{"compound": "BaBe2P2", "space_group": "#139", "method": "r2SCAN+rVV10", "crystallographic density Dx [g/cm^3]": 4.02, "formation energy ΔEcp relative to the most competing phases [meV per atom]": -175, "E_coh per atom [eV/atom]": 4.30}
{"compound": "Ir2U", "space_group": "#194", "observed": "Ir2U (MgCu2 type (C15), Fd-3m): density = 19.62 g/cm³ (293 K, X-ray powder diffraction)", "method": "DFT (r2SCAN)", "crystallographic density Dx [g/cm^3]": 19.26, "formation energy ΔEcp relative to the most competing phases [meV per atom]": 59, "E_coh per atom [eV/atom]": 7.19, "DOS at EF [per eV per atom]": 0.95}